First-principles data

According to r2SCAN+rVV10, C₅H₁₀N₁₀O₂ [P1̄] has a me* of 17.00 m0.
At the HSE level, Ag5 Ni1 Sn2 [R3m] shows a density of states within about 0.2 eV of the Fermi energy of 0.267 states/eV per atom.
According to HSE, I5 In1 K2 [C2] has a lowest zone-center optical phonon frequency (negative if imaginary) of 18.79 cm⁻¹.
At the r2SCAN+U level, Al2 Co1 O4 [P3m1] shows a total magnetic moment per atom of 0.0 μB/atom.
At the r²SCAN level, InAlAs₂ (001) contacted by YCu₂ shows an interface energy E_int of -0.73 J m-2.
At the r²SCAN level, Cu1 Mg1 O6 Se2 [C2/m] shows a cell volume per atom of 14 Å³ per atom.
According to r2SCAN+rVV10, Ag3 Cl7 Np1 [Cm] has a cell volume per atom of 27 Å³ per atom.
At the r2SCAN with spin–orbit coupling level, Mn3 Ni12 Sn1 [P4/mmm] shows a spin magnetization μ₀M of 1.09 T.